SrLaZn$_2$Si$_2$ (C2/m)
functional: N12
remark: doubtful: it includes the strain energy of another functional's geometry
energy relative to the P$\bar{3}$m1 ordering: 17.04 meV per atom